DFT results

According to r²SCAN+rVV10 shifted to the HSE06 gap, Rb3ScS3 in C2/m has a refractive index at 589 nm (at 30° from c) of 1.87, a refractive index at 589 nm (along b) of 1.94 and a refractive index at 589 nm (at 42° from a) of 1.96.